Simulation summary

Compound & Symmetry & Method & Result & measured \\
\hline
K$_2$Sn$_2$BiAs & Pmc2$_1$, no. 26 & HSE06 with spin-orbit coupling & HSE06 band-gap energy (SOC included) 0.25 eV; valence-band-edge spin splitting calculated with HSE06 156 meV; HSE06 share of the spin texture along one axis near the VBM 100 %; CB-edge spin splitting Δ$_c$ from HSE06 76 meV & - \\
PbTeO3 & P41 & HSE06 with spin-orbit coupling & HSE06 band-gap energy (SOC included) 3.39 eV; valence-band-edge spin splitting calculated with HSE06 38 meV; HSE06 Rashba coefficient α$_R$ at the VBM 0.50 eV Å; HSE06 share of the spin texture along one axis near the VBM 100 %; overall weight of one spin axis in the VB-edge spin texture with the HSE06 hybrid functional 100 %; CB-edge spin splitting Δ$_c$ from HSE06 130 meV & - \\
defect chalcopyrite CdIn2Te4 & I-4 & HSE06 with spin-orbit coupling & HSE06 band-gap energy (SOC included) 1.44 eV; split-off energy Δ$_0$ at the valence-band maximum in HSE06 0.914 eV; valence-band-edge spin splitting calculated with HSE06 2 meV; HSE06 Rashba coefficient α$_R$ at the VBM 0.23 eV Å; CB-edge spin splitting Δ$_c$ from HSE06 2 meV; HSE06 Rashba coefficient α$_R$ at the CBM 0.25 eV Å & band gap = 1.15 eV (indirect) \\
LiLaSnSe$_4$ & Ama2, no. 40 & HSE06 with spin-orbit coupling & HSE06 band-gap energy (SOC included) 2.48 eV; valence-band-edge spin splitting calculated with HSE06 7 meV; HSE06 Rashba coefficient α$_R$ at the VBM 0.13 eV Å; HSE06 share of the spin texture along one axis near the VBM 72 %; overall weight of one spin axis in the VB-edge spin texture with the HSE06 hybrid functional 72 %; CB-edge spin splitting Δ$_c$ from HSE06 1 meV & - \\